(1 1 1)-oriented gadolinium oxide surface (space group Ia-3), terminated by 3 O, with 3 O and 3 O beneath; DFT (r2SCAN); on-site magnetic moment μ of the outermost Gd atoms 6.82 Bohr magnetons
niobium oxide dibromide (space group C2), 600 K; r2SCAN+rVV10; size of cubic forces relative to harmonic forces in per cent for classical thermal motion 25; four-phonon scattering as a percentage of all scattering of heat-carrying phonons 22; coherence contribution to lattice thermal conductivity in percent 6
NbSiTi (space group I4/mmm), lattice fixed to that of HfTiSi; DFT (r2SCAN) (remark: without LO-TO splitting); ω_max(Γ) 358 cm^-1
CsO12Se2Ta3 (space group P-3m1), geometry optimized with r2SCAN; QSGW; computed minimum direct energy gap 6.02 eV
1L SnS/Pt(100); r2SCAN+rVV10 with HSE06 band edges (remark: the sheet didn't stay whole; this method failed a lab check: a barrier's change between two contacts, against spectra); electron barrier height 0.956 eV; hole barrier height 1.182 eV
tricopper silicide (space group Pm-3m), lattice fixed to that of Cu3Ge; optB88-vdW; lowest optical phonon frequency at Γ (imaginary shown as negative) 100.2 cm^-1
(1 0 0)-oriented Fe4Ni5 surface (space group I4/mmm), 3.8-Å-thick slab; hybrid DFT (HSE06); computed E_gap 0.00 eV
Au2NPtSr8 (space group P2/m); DFT (r2SCAN); ΔH_f -0.60 eV atom⁻¹
AlGaO3 (space group R32), Ga interstitial; r2SCAN with HSE06 band edges (remark: further charges may be stable); E(+3/+1) - E_VBM 4.47 eV; E_CBM - E(+3/+1) 1.55 eV
EuRh6Si4 (space group P-6m2); DFT (r2SCAN); principal component of the electric field gradient at the europium site -6.53 ×10²¹ V/m²; electric field gradient asymmetry η at the europium nucleus 0.00; Eu NQCC (absolute value) 142 MHz; frequency of the uppermost Eu NQR line 42.7 MHz
TiIrAgAl6 (space group P4mm); MS-PBEl; ΔH_f -0.19 eV atom⁻¹
CaO5SnV (space group C2/c); r2SCAN+U; calculated density 4.60 g cm⁻³
Al5As4Sb (space group I-4); DFT (r2SCAN); volume 24.1 Å^3/atom
BaLaMnO4 (space group Pnma); r2SCAN+U; effective mass of holes in the c direction 3.7 m₀; m_h* (∥ b) 13 m₀
ordered Hg0.25Zn0.75S (space group Pmn2_1); DFT (r2SCAN); number of electrons in occupied 5d states per Hg atom 10; mercury 5d band centre (filled states only, valence band top at zero) -6.30 eV; number of electrons in occupied 3d states per Zn atom 10; zinc 3d band centre (filled states only, valence band top at zero) -6.22 eV; number of electrons in occupied 3p states per S atom 5.2; sulfur 3p band centre (filled states only, valence band top at zero) -2.65 eV
MnO4 (space group P2/m); DFT (r2SCAN); elastic tensor component C46 3.6 GPa
monoclinic zirconia (space group P2_1/c), pair made of a substitutional Nb impurity at the Zr site and a substitutional La impurity at the Zr site; hybrid DFT (HSE06) (remark: the host may rearrange around La_Zr–Nb_Zr(+2)); E(+2/+1) - E_VBM 0.28 eV; E_CBM - E(+2/+1) 4.93 eV
Al4As2InSb3 (space group Cm), -1% axial strain in the [010] direction; hybrid DFT (HSE06) (remark: without LO-TO splitting); ω_max(Γ) 350 cm^-1
At3CaNa (space group P6_3/mmc), at 2 GPa; PET-MAD-S 1.6 (machine-learned potential); volume 41.8 Å^3/atom
UO2Cl2 (space group Pnma); DFT (r2SCAN); mean Bader charge on uranium atoms 2.94 e; mean Bader charge on oxygen atoms -0.90 e; mean Bader charge on chlorine atoms -0.57 e
BeSe(110) (F-43m) on a GaN(11-20) (P6_3mc) substrate; r2SCAN+rVV10 with HSE06 band edges; VBO (BeSe − GaN) 1.25 eV; CBO (BeSe − GaN) 1.39 eV
NiPd4 (space group I4/mmm); DFT (r2SCAN); B_0 187 GPa
L12 NbRu3 (space group Pm-3m), 600 K; DFT (r2SCAN); size of cubic forces relative to harmonic forces in per cent for classical thermal motion 23; four-phonon scattering as a percentage of all scattering of heat-carrying phonons 32; coherence contribution to lattice thermal conductivity in percent 3
Bi3Sr5 (space group P6_3/mcm); r2SCAN+rVV10; ΔH_f -1.10 eV atom⁻¹
Pt2AuIn (space group P4/mmm); DFT (r2SCAN); elastic tensor component C11 255 GPa; elastic tensor component C12 146 GPa; elastic tensor component C13 167 GPa; elastic tensor component C33 254 GPa; elastic tensor component C44 76.2 GPa; elastic tensor component C66 74.0 GPa
Ga2STe3Zn (space group P1); r2SCAN and r2SCAN+rVV10; maximum Pockels coefficient r_max 6.35 pm/V; max. electro-optic FOM (n³r) 155 pm/V; largest n³r divided by the dielectric constant along the field 13.8 pm/V
Pd3Rh3Zr2 (space group Pmmm); DFT (r2SCAN); volume 15.6 Å^3/atom
B9HgRb2Se9 (space group P-1); DFT (r2SCAN); B/G 2.83; longitudinal sound velocity 2.22 km/s; transverse acoustic velocity 1.09 km/s; mean acoustic wave velocity 1.22 km/s; T_D 125 K; lower limit of lattice thermal conductivity 0.29 W/m·K
Ag3Au4Pd2 (space group C2/m); DFT (r2SCAN); unscreened Drude plasma energy 6.56 eV; minimum unscreened plasma energy over polarizations 6.41 eV; quasi-static Q_LSPR (−ε_1/ε_2) at 633 nm 0.59; fraction of incident sunlight absorbed by an opaque specimen 31 %; luminous transmittance of a 10 nm thick film 35 %; spectral width of the hyperbolic regime 0.00 eV
BaH4I2O10·2H2O (space group C2/c); r2SCAN with spin–orbit coupling; VB spin splitting 0.00 meV; linear-in-k valence-band spin-splitting parameter 0.00 eV Å; spin-orbit-induced spin splitting in the conduction band 0.00 meV; spin-splitting parameter α of the conduction band 0.00 eV Å
La2MgZn2 (space group P4/mbm); DFT (r2SCAN); mean Bader charge on lanthanum atoms 1.16 e; mean Bader charge on magnesium atoms 0.64 e; mean Bader charge on zinc atoms -1.48 e
HoAuSn (space group F-43m); DFT (r2SCAN); max. thickness-shear k² 1.5 %; maximum effective transverse piezoelectric coefficient e_31,f 0.40 C/m2; maximum piezoelectric energy-harvesting figure of merit (FOM) 0.9 GPa